Simulation summary

Compound  Space group  System  Method  Remark  Result
MgCdTeSe  I212121  -  r2SCAN+rVV10  -  shear modulus G 14.3 GPa; E 38.9 GPa; ν 0.36; crystallographic density D_x 4.68 g/cm³; hydrostatic bulk modulus 45.5 GPa; universal anisotropic index 1.1
In4Au4La3  Immm, no. 71  -  r2SCAN  -  L* value 80; color coordinate a* -1; color parameter b* 0.00; chroma in the CIE L*a*b* colour space 1
Fe2H3P3O9  P63/m, no. 176  -  r2SCAN+U  -  3d orbital population per Fe atom (occupied states) 5.6; occupied Fe 3d band center relative to the valence band maximum -5.49 eV; 1s orbital population per H atom (occupied states) 1.0; occupied H 1s band center relative to the valence band maximum -3.56 eV; 3p orbital population per P atom (occupied states) 1.4; occupied P 3p band center relative to the valence band maximum -5.08 eV
CrGdCl6  C2, no. 5  -  r2SCAN+U+rVV10  -  magnetisation μ_0M 0.22 T
OsSb4  C2221, no. 20  -  PET-OMat-S (machine-learned potential)  -  G_VRH 39.44 GPa; Hill-averaged Young's modulus 102.4 GPa; polycrystalline Poisson's ratio ν (Hill average) 0.298; longitudinal sound velocity v_l (polycrystalline) 3.999 km/s; isotropic aggregate V_S 2.146 km/s; Debye temperature derived from elastic moduli 240.0 K
EuRbSiS4  P212121, no. 19  -  r2SCAN+rVV10  without LO-TO splitting  ω_max(Γ) 541 cm^-1
IrCaSr3O6  R-3c, no. 167  -  r2SCAN  -  bulk modulus 113 GPa
IrYCaO6  P-31c, no. 163  -  r2SCAN  -  Pugh's ductility index (B/G) 2.06; longitudinal wave speed c_L 5.27 km/s; shear-wave speed c_s 2.86 km/s; average sound velocity 3.19 km/s; Debye temperature θ_D 397 K; amorphous limit of the lattice thermal conductivity 1.1 W m-1 K-1
germanium-antimony-tellurium-selenium glass (15 at.% Ge, 12 at.% Sb, 26 at.% Te and 47 at.% Se)  -  -  r2SCAN+rVV10  a learned potential made the glass  dens. 4.917 g/cm³; E 17.082 GPa; average coordination number Z 2.473; mean bond length ⟨d⟩ 2.553 Å; formation energy per atom -0.103 eV/atom
V3Zr3N4  R32, no. 155  -  SG4  -  calculated E_gap 0.0 eV
AgCa2Ge2Si  Fmmm, no. 69  -  r2SCAN  -  E_form -0.5 eV/atom
Bi3AsS6  Cmc21, no. 36  -  HSE06 + SOC  -  S_a (undoped, 900 K) -294 uV/K; undoped thermopower at 900 K with ∇T along b 484 uV/K; S_c (undoped, 900 K) -184 uV/K
bixbyite In2O3  Ia-3  Al on In's site next to Mg on In's site  HSE06  -  E_bind (energy released on pairing) for Al_In^0 + Mg_In^0 -> (Al_In-Mg_In)^0 0.14 eV; E_bind (energy released on pairing) for Al_In^0 + Mg_In^1- -> (Al_In-Mg_In)^1- -0.05 eV
Al2InSc2  P4/mbm, no. 127  -  r2SCAN  -  L* value 78; color coordinate a* 2; color parameter b* -2; chroma in the CIE L*a*b* colour space 3
LaBa2SbO6  R-3, no. 148  Sb antisite on the La site, growth conditions most conducive to defect formation  r2SCAN with HSE06 band edges  -  E_f(q = +2, E_F = E_VBM) -5.17 eV; E_f(q = +1, E_F = E_VBM) -1.78 eV; E_f(q = 0, E_F = E_VBM) 0.69 eV; E_f(q = -1, E_F = E_VBM) 5.53 eV; E_f(q = -2, E_F = E_VBM) 9.41 eV; E_f(q = -3, E_F = E_VBM) 14.35 eV
Ca5Pd2Au2  Cmce  -  r2SCAN  -  ħω_p 2.96 eV; rms band velocity at the Fermi level 3.85 ×10⁵ m/s; electrical resistivity times electron MFP 23.7 ×10⁻¹⁶ Ω m²; minimum plasma energy ħω_p 2.77 eV; ħω_p (max) 3.07 eV; ρ_0λ along the best axis 21.4 ×10⁻¹⁶ Ω m²
CsAlP2Se3S4  C2  -  r2SCAN+rVV10  -  E_form -0.7 eV/atom
CuBa2TeO6  C2/m, no. 12  -  PBE0  -  spin magnetic moment of Cu 0.74 Bohr magnetons
C16H17ClO2Sn  Cc, no. 9  -  r2SCAN+rVV10 shifted to the HSE06 gap  -  refractive index at 589 nm at 18° to the c axis 1.73; refractive index for 589 nm light polarised parallel to the b-axis 1.76; refractive index for 589 nm light polarised at an angle of 23° to the a-axis 1.79
TaNbCrRu  P4mm  -  MACE-MPA-0 (machine-learned potential)  -  elastic constant C44 70.06 GPa; polycrystalline Poisson's ratio ν (Hill average) 0.335; longitudinal sound velocity v_l (polycrystalline) 5.701 km/s; isotropic aggregate V_S 2.843 km/s; Debye temperature derived from elastic moduli 381.6 K
(100)-oriented Sc5CO5 surface  C2/m, no. 12  t_film = 14.2 Å  HSE06  doubtful: it includes the strain energy of another functional's geometry  E_surf 2.5 J/m^2
Ga2InCa5  I4/mcm, no. 140  -  r2SCAN  -  5s orbital population per In atom (occupied states) 1.6; occupied In 5s band center relative to the Fermi level -5.21 eV; 5p orbital population per In atom (occupied states) 3.7; occupied In 5p band center relative to the Fermi level -0.95 eV; 4s orbital population per Ga atom (occupied states) 1.5; occupied Ga 4s band center relative to the Fermi level -5.93 eV
Co2Al3  I4/mmm  -  r2SCAN  -  L* value 74; color coordinate a* -2; color parameter b* 0.00; chroma in the CIE L*a*b* colour space 2
amorphous Ti36Ta26Y20Zr18 oxide  -  -  r2SCAN+rVV10  a learned potential made the glass  mass density ρ_m 5.84 g/cm³